Crystal & Symmetry & Functional & Magnetic moment [Bohr magnetons per atom] \\
\hline
Mg$_2$ZrTiO$_6$ & R3 & DFT-r2SCAN & 0.0 \\
Sr2TeS & R-3m & DFT-r2SCAN & 0.0 \\
TlAlF4 & C2/c & DFT-PBEsol & 0.0 \\
V$_5$F$_{12}$ & P2 & r2SCAN+U & 0.4 \\